Within r2SCAN meta-GGA, Ba2LaPaO6 [P21/c] (at 300 K) is found to have a κ$_{L}$ ∥ a (within one 100 nm grain) of 1.5 W/(m K), a lattice thermal conductivity κ$_{L}$ of an individual 100 nm crystallite along the b axis of 1.4 W/(m K) and a κ$_{L}$ along c in a single 100 nm grain of 1.5 W/(m K).
Ag7S2F2 [C2/m] was studied in r2SCAN meta-GGA, where its EFG tensor eigenvalue V$_{zz}$ for S equals 7.97 ×10²¹ V/m², its EFG asymmetry (S) equals 0.05, its absolute value of eQV_zz/h at the sulfur nucleus equals 13.4 MHz, its highest pure quadrupole resonance frequency of sulfur equals 6.69 MHz, its EFG tensor eigenvalue V$_{zz}$ for F equals 6.77 ×10²¹ V/m² and its EFG asymmetry (F) equals 0.06.
LaPtCu$_{2}$Ga$_{2}$ [Cmmm] was studied in r2SCAN meta-GGA, where its maximum ρλ over the transport axes equals 13.2 ×10⁻¹⁶ Ω m².
MnCr$_{2}$GeS$_{6}$ [R3] was studied in r2SCAN meta-GGA, where its second-order elastic constant C$_{15}$ equals 2.1 GPa.
Within r2SCAN meta-GGA, LaNi$_{5}$Sn$_{2}$ [Immm] is found to have a maximum ρλ over the transport axes of 17.9 ×10⁻¹⁶ Ω m².
CaAuInGa [Amm2] was studied in r2SCAN meta-GGA, where its nearest-neighbour Au–Ga distance equals 2.72 Å, its nearest-neighbour Au–In distance equals 2.82 Å and its nearest-neighbour Ca–Au distance equals 2.97 Å.
Within r2SCAN meta-GGA, cubic AlN [F-43m] (T/K = 600) is found to have a lattice thermal conductivity (k$_{L}$) of 120 W/(m K), a phonon thermal conductivity of the isotopically pure crystal of 120 W/(m K), a lattice thermal conductivity κ$_{L}$ for 100 nm grains of 73 W/(m K), a thermal diffusivity α (lattice only) of 36 mm²/s, a heat capacity at constant volume (C$_{v}$) of 3.43 MJ/(m³ K) and a heat-capacity-weighted mean anharmonic linewidth relative to frequency (%) of 0.49.
Mg$_{3}$Zr$_{4}$ [I4/mmm] was studied in r2SCAN meta-GGA, where its bulk elastic modulus equals 60 GPa.